First-principles data

| Compound | Space group | System | Theory | Result |
|---|---|---|---|---|
| CaMg₁₅Si₈ | R3m | - | DFT (r2SCAN) | ρ_calc 1.99 g cm⁻³; energy above the lowest-energy combination of other phases 89 meV atom⁻¹; crystal binding energy relative to isolated atoms 2.86 eV/atom |
| BeCdZn₂TeSe₃ | Pm | - | DFT (r2SCAN) | hole effective mass mh* harmonically averaged over directions 0.374 m_0 |
| HfVP | Pnma | - | DFT (r2SCAN) | ρ_calc 9.71 g cm⁻³; energy above the lowest-energy combination of other phases -146 meV atom⁻¹; crystal binding energy relative to isolated atoms 5.98 eV/atom; density of states at the Fermi energy 0.42 per eV per atom |
| tetragonal GeP | I4mm | (101) slab, top layer P, then Ge | DFT (r2SCAN) | work function φ 4.62 eV |